Simulation summary

CaH2 [P42/mnm] by HSE12 (remark: doubtful: it includes the strain energy of another functional's geometry) → energy difference ΔE with respect to the Pnma phase 109.1 meV atom⁻¹